{"formula": "UHSe", "sg": "P-6m2, no. 187", "xc": "r2SCAN meta-GGA", "formation energy per atom [eV per atom]": -1.2}
{"formula": "Cu3MgV4O14", "sg": "P1", "xc": "r2SCAN meta-GGA", "calculated electronic band gap [eV]": 1.4}